Calculated properties

According to PBEsol+DMFT, Ti2WMoS8 (Imm2) has an electronic specific-heat coefficient γ of 5.98 mJ/(mol K²).
At the PBEsol+DMFT level, Ta2Mn3Al (P4/mmm) (-2.4% biaxial strain in the (110) plane) shows an electronic specific-heat coefficient γ of 27.420 mJ/(mol K²).
According to PBEsol+DMFT, CrMoIr$_{2}$ (P2/m) has an electronic specific-heat coefficient γ of 9.592 mJ/(mol K²).
According to PBEsol+DMFT, MoAg$_{2}$Co (Cmcm) has an electronic specific-heat coefficient γ of 16.040 mJ/(mol K²).